Simulation summary

Formula & Symmetry & Functional & Result \\
\hline
Ca2YNpO6 & R3 & HSE06 hybrid DFT & computed minimum vertical gap between the valence and conduction bands 3.17 eV \\
VO$_{2}$ & P1, No. 1 & HSE06 hybrid DFT & computed minimum vertical gap between the valence and conduction bands 1.94 eV \\
RbNaMg2As2 & P4mm & HSE06 hybrid DFT & computed minimum vertical gap between the valence and conduction bands 1.55 eV; computed SOC-corrected band gap 1.42 eV \\
ScSbSi$_{2}$S$_{6}$ & R3, No. 146 & HSE06 hybrid DFT & computed minimum vertical gap between the valence and conduction bands 2.59 eV; computed SOC-corrected band gap 2.18 eV \\